Calculated properties

Bi1 Nb1 Zr3 (C2/m) | DFT-r2SCAN | elastic stiffness C46: -3.6 GPa
Al2 Sr1 Zn2 (Fmmm) | BLYP | cell volume per atom: 22.0 Å^3/atom
Co1 Cs2 S4 V1 (Fddd) | r2SCAN+rVV10 | conduction-band effective mass: 20.00 mₑ
Cu2 Sc1 Y2 (P4/mbm) | DFT-r2SCAN | average Bader charge of Y: 1.45 e | average Bader charge of Sc: 0.78 e | average Bader charge of Cu: -1.84 e
Al3 Cu1 Sc1 Ti1 (P$\bar{6}$m2), superlattice period 2 + 2 | DFT-r2SCAN | cell volume per atom: 16.4 Å^3/atom
keutschite (AgCu$_2$AsS$_4$) | DFT-r2SCAN | 1D u$_{rms}$(Ag) at 298 K: 0.159 angstrom | 1D u$_{rms}$(Cu) at 298 K: 0.137 angstrom | 1D u$_{rms}$(As) at 298 K: 0.089 angstrom | 1D u$_{rms}$(S) at 298 K: 0.108 angstrom
In2 Sb4 Sn1 Zn1 (I$\bar{4}$2m) | r2SCAN+SOC (remark: The undoped crystal's own electrons and holes change the coefficient by 10 μV/K or more up to 10¹⁹ per cm³ at 300 K, up to 10¹⁹ at 600 K and up to 10²⁰ at 900 K, and the second set's often at heavier doping and lower temperature too. Those values, of which some even have their sign reversed, hang on the gap, and on giving electrons and holes the same relaxation time. r2SCAN usually makes a gap too narrow. HSE06 gives these bands a gap of 0.22 eV) | S$_a$ (undoped, 300 K): -87 μV K⁻¹ | S$_a$ (undoped, 600 K): -106 μV K⁻¹ | S$_a$ (undoped, 900 K): -101 μV K⁻¹ | Seebeck coefficient S$_c$ of the undoped material at room temperature: -78 μV K⁻¹ | Seebeck coefficient S$_c$ of the undoped material at 600 K: -80 μV K⁻¹ | Seebeck coefficient S$_c$ of the undoped material at 900 K: -60 μV K⁻¹
infinite-layer CaCuO$_2$, Si$_{\mathrm{Cu}}$ defect, sublattice concentration 1/8 | DFT-PBEsol | substitution energy: -4.57 eV
Ca3 Ga4 Mg4 (Immm) | DFT-r2SCAN | ε″ (interband, 0.5 eV): 46 | ε″ (interband, 0.75 eV): 35 | ε″ (interband, 1 eV): 22 | ε″ (interband, 1.25 eV): 14 | ε″ (interband, 1.5 eV): 17 | ε″ (interband, 2 eV): 30
Cd1 K3 Np2 O9 (P3m1) | r2SCAN+U | largest sphere-integrated spin magnetic moment: 1.02 Bohr magnetons
Am1 H3 O3 (P6$_3$/m) | DFT-r2SCAN | average Bader charge of Am: 2.20 e | average Bader charge of O: -1.28 e | average Bader charge of H: 0.54 e
Au1 Pd4 Pt2 (C2/m) | DFT-r2SCAN | elastic stiffness C46: 5.3 GPa
Sr2PtH4 (I4/mmm) | optB88-vdW | cell volume per atom: 14.8 Å^3/atom
Al2 Ge1 Se1 (I$\bar{4}$2d), F$_{\mathrm{Se}}$ defect, at the chemical potential limit most favorable to the defect | r2SCAN with HSE06 band edges | defect formation energy of the +1 charge state for E$_F$ at the valence band edge: 1.28 eV | defect formation energy of the 0 charge state for E$_F$ at the valence band edge: 2.52 eV | defect formation energy of the -1 charge state for E$_F$ at the valence band edge: 3.38 eV
C$_{11}$H$_{17}$NO$_2$ (P2$_1$) | r2SCAN+rVV10 | hole effective mass along the a axis: 2.7 mₑ | m$_h$* (∥ b): 9.3 mₑ | hole effective mass perpendicular to the ab plane: 14 mₑ
CaPd2Al3 (P6/mmm) | DFT-r2SCAN | formation energy per atom: -0.81 eV atom⁻¹
Ag1 F6 Pd2 (C2/m) | DFT-r2SCAN | minimum Pd–F interatomic distance: 1.95 angstrom | minimum Ag–F interatomic distance: 2.13 angstrom
Ag2 Bi1 Cu1 F8 (P$\bar{1}$) | r2SCAN+U | occupation n_4d per Ag atom: 9.6 | DOS-weighted average of E − E$_F$ over occupied Ag 4d states: -1.78 eV | occupation n_6s per Bi atom: 1.9 | DOS-weighted average of E − E$_F$ over occupied Bi 6s states: -8.25 eV | occupation n_6p per Bi atom: 0.9 | DOS-weighted average of E − E$_F$ over occupied Bi 6p states: -5.23 eV
Cr1 Mg2 N3 (Cmc2$_1$) | DFT-r2SCAN | computed band gap E$_g$: 0.29 eV
TbMg(100) (Pm$\bar{3}$m)/TaP(001) (I4$_1$md) interface | r2SCAN+rVV10 | contact potential: -1.63 eV
Na$_2$MgAlF$_7$ weberite | DFT-r2SCAN | mean Na Bader volume: 8.8 Å^3 | mean Mg Bader volume: 4.3 Å^3 | mean Al Bader volume: 3.0 Å^3 | mean F Bader volume: 14.7 Å^3
amorphous Si$_{21}$C$_{74}$N$_5$ (at.%, mass density 2.865 g cm⁻³) | r2SCAN+rVV10 (remark: a learned potential made the glass) | Young's modulus: 336 GPa | CN_avg: 3.58 | average bond length: 1.672 angstrom | formation energy per atom: 0.457 eV atom⁻¹ | hydrostatic pressure P: 4.3 GPa
Ag3Sc3TiS8 (R-3m) | DFT-r2SCAN | energy above hull (E$_{hull}$): 42 meV/atom | crystal binding energy relative to isolated atoms: 4.67 eV atom⁻¹ | mass per unit volume: 4.17 g/cm3
Tl3PuCl6 (P21/c) | r2SCAN+rVV10 shifted to the HSE06 gap | refractive index in the long-wavelength limit: 1.83 | ε$_∞$: 3.37 | RI at 589 nm: 1.87 | long-wavelength refractive-index anisotropy: 0.034 | birefringence value (Δn) at λ = 589 nm: 0.037 | Abbe number (ν$_d$): 39
Mg2 P2 Ru5 Si1 (P4/mbm) | DFT-r2SCAN | cell volume per atom: 13.9 Å^3/atom
CuRhO$_2$(01$\bar{1}$2) (R$\bar{3}$m)/Cu$_2$SiS$_3$(010) (Cc) interface | r2SCAN+rVV10 | work of separation W$_{sep}$: 1.29 J/m² | shortest film–substrate distance: 2.04 angstrom | dipole-induced potential shift at the interface: -0.28 eV
Ba2ZnPtO6 (Fm-3m) | DFT-r2SCAN | ε″ (interband, 0.5 eV): 3.4 | ε″ (interband, 0.75 eV): 7.1 | ε″ (interband, 1 eV): 4.4 | ε″ (interband, 1.25 eV): 3.1 | ε″ (interband, 1.5 eV): 5.0 | ε″ (interband, 2 eV): 3.5
Br5 Ca1 Fe1 Tl1 (C2/c) | r2SCAN+U+rVV10 | abs(m$_{spin}$) on Fe (SOC): 3.56 Bohr magnetons
RuIn3 (P42/mnm), In and Ru on each other's sites, charge: 0 | DFT-r2SCAN | energy cost of swapping two nearby atoms: 3.97 eV
Ge7 Sn1 (P$\bar{4}$3m), T = 300 K | DFT-r2SCAN | phonon frequency at which cumulative κ$_{lat}$ reaches 50% of the total: 46 cm-1 | phonon frequency at which cumulative κ$_{lat}$ reaches 90% of the total: 120 cm-1
Cu1 Li1 O9 P3 (P2$_1$2$_1$2$_1$) | DFT-HSE06 | computed direct gap E$_g$^dir: 4.52 eV
Cu1 I6 Mo1 V1 (P4$_2$/m) | r2SCAN+U+rVV10 | cell volume per atom: 34.6 Å^3/atom